Rh3V (No. 221), uniaxial strain ε = +1.5% along [111] by PBEsol+DMFT -> electronic specific-heat coefficient γ 6.604 mJ/(mol K²)
AlGa2AgY (No. 119) by DFT (r2SCAN) -> ΔE_hull 0.0 meV/atom, cohesive energy Ec 3.75 eV atom⁻¹, density of states at the Fermi level 0.19 per eV per atom, bare electronic specific heat coefficient γ 2.30 mJ/(mol K²), volumetric mass density 6.37 g/cc
PtNiGeO5 (No. 2) by PET-OMat, harmonic, on a structure that the potential relaxed and DFT didn't -> upper-to-lower edge frequency ratio of the lowest phonon band gap (machine-learning potential, 1 if no gap) 1.05, zero-point vibrational energy (ZPVE) from a machine-learning interatomic potential 70.9 meV/atom, vibrational entropy at 298 K from a machine-learning potential 143.2 J/(mol K)
anti-K2NiF4-type Bi2Ca4O by r²SCAN+rVV10 -> 50 K vibrational entropy 35.7 J/(mol K), 100 K vibrational entropy 96.6 J/(mol K), 200 K vibrational entropy 191.1 J/(mol K), 298 K vibrational entropy 254.8 J/(mol K), 600 K vibrational entropy 372.4 J/(mol K), 1000 K vibrational entropy 460.6 J/(mol K)
Al3Au4CuLa2 (No. 115) by DFT (r2SCAN) -> ΔE_hull 41 meV/atom, cohesive energy Ec 4.34 eV atom⁻¹, density of states at the Fermi level 0.48 per eV per atom, bare electronic specific heat coefficient γ 11.2 mJ/(mol K²), volumetric mass density 9.76 g/cc, E_form (SOC) -0.746 eV atom⁻¹
AlCuIrNi (No. 216) by DFT (r2SCAN) -> ΔE_hull 105 meV/atom, cohesive energy Ec 5.23 eV atom⁻¹, density of states at the Fermi level 0.44 per eV per atom, bare electronic specific heat coefficient γ 4.16 mJ/(mol K²), volumetric mass density 11.48 g/cc, E_form (SOC) -0.405 eV atom⁻¹
amorphous Ni52Hf35Al13 by DFT (r2SCAN) (remark: a learned potential made the glass; some cells are partly ordered) -> vibrational entropy S_vib at 300 K 4.14 k_B per atom, ZPE 31.4 meV/atom
Sc4Si3 (No. 15) by PET-OMat, harmonic, on a structure that the potential relaxed and DFT didn't -> upper-to-lower edge frequency ratio of the lowest phonon band gap (machine-learning potential, 1 if no gap) 1.02, zero-point vibrational energy (ZPVE) from a machine-learning interatomic potential 40.2 meV/atom, vibrational entropy at 298 K from a machine-learning potential 188.3 J/(mol K)
NbRhSb (F-43m) by PBEsol+DMFT -> electronic specific-heat coefficient γ 16.539 mJ/(mol K²)
RhSrO3 (No. 194) by PBEsol+DMFT -> electronic specific-heat coefficient γ 7.320 mJ/(mol K²)
BaRh2Zn3 (P6/mmm) by DFT (r2SCAN) -> ΔE_hull 40 meV/atom, cohesive energy Ec 3.28 eV atom⁻¹, density of states at the Fermi level 0.25 per eV per atom, bare electronic specific heat coefficient γ 3.54 mJ/(mol K²), volumetric mass density 7.91 g/cc
YPtGa (Pnma) by DFT (r2SCAN) -> 50 K vibrational entropy 15.9 J/(mol K), 100 K vibrational entropy 46.2 J/(mol K), 200 K vibrational entropy 90.6 J/(mol K), 298 K vibrational entropy 118.8 J/(mol K), 600 K vibrational entropy 170.1 J/(mol K), 1000 K vibrational entropy 208.2 J/(mol K)